First-principles data

HSE06 predicts that As substituting for Ge at the TiGe2(010)/Ge(001) interface (1.24×10¹⁴ atoms/cm²) (remark: an idealized interface; the same calculation in r2SCAN failed its lab check) has a change in the conduction-band Schottky barrier with dopant segregation (doped − undoped) of 0.00 eV.